- Mg0.75Zr0.25 (P63/mmc), substitutionally disordered alloy: r²SCAN alloy formation energy relative to the end members 60.3 meV/atom, interaction parameter of mixing Ω_mix 0.322 eV per shared site, ρ 3.02 g/cm^3, relative volume deviation from Vegard's law -1.2 %
- amorphous Si51Al39Zr10 oxynitride with 39% N: r²SCAN+rVV10 (remark: a learned potential made the glass) ⟨Z*⟩ of Al 2.82 e, ⟨Z*⟩ of N -2.33 e, ⟨Z*⟩ of O -1.97 e, ⟨Z*⟩ of Si 3.24 e, ⟨Z*⟩ of Zr 4.40 e
- sodium zinc titanium oxide Na2ZnTi3O8 (R3m): r²SCAN hull distance 56 meV/atom, E_coh 5.66 eV per atom, ρ 3.69 g/cm^3
- strontium perrhenate (P-3m1): r²SCAN+rVV10 G-modulus 11.0 GPa, Young's modulus E 29.2 GPa, Poisson's ratio 0.33, ρ 5.40 g/cm^3, inverse volume compressibility 23.5 GPa, universal elastic anisotropy (A_U) 73 [measured: SrRe2O8 (phase not stated): density = 4.95 g/cm³]
- NbPt2S3Se3 (Cm): LDA computed bandgap 0.00 eV
- SbO2F (C2/c): HSE06 computed bandgap 3.26 eV
- hafnium zirconium titanium germanide HfZrTi6Ge4 (Amm2): SCAN density of states within about 0.4 eV of the Fermi energy 0.926 states/eV per atom
- La-Sc-Zn compound LaScZn2 (P4/mmm), neutral vacant scandium site (VSc), 32-atom supercell: HSE12s density of states within about 0.4 eV of the Fermi energy 0.769 states/eV per atom
- CuSe2(010)/In4Sn3O12(001) stack: r²SCAN+rVV10 smallest cross-interface atomic separation 1.81 Å, interface dipole Δ -0.20 eV
- lanthanum rhodium oxide LaRh4O8 (R-3m): r²SCAN real part of the dielectric constant at a wavelength of 633 nm 7.1, imaginary part of the dielectric function at 633 nm 0.32
- LaAlO3 (Cmcm), O vacancy, site 8f at 0 0.31 0.09: r²SCAN with HSE06 band edges transition level ε(-2/-1) measured from the VBM 6.03 eV, transition level ε(-2/-1) measured down from the CBM 0.05 eV
- Sn2BiScSe2S3 (Cm), +1.2% equibiaxial strain in (001): GLLB-SC electron band mass 0.25 m_0
- barium vanadium oxide BaV8O16 (P-1): r²SCAN average volume per atom 11.4 Å³ per atom
- Ga2SnO4 (Ama2), (010) surface, ending in half a plane of O over Sn: r²SCAN E_surf 0.78 J m-2
- DyCuSn (P63mc): HSE06 (remark: 4f levels left out) computed bandgap 0.00 eV
- Be4B6O12Se (I-43m): HSE06 computed bandgap 8.49 eV